DFT results

Within DFT (PBEsol), Bi2Se2Te in I4/mmm is found to have a volume of the conventional unit cell of 293.6 Å³ and a number of formula units Z of 2.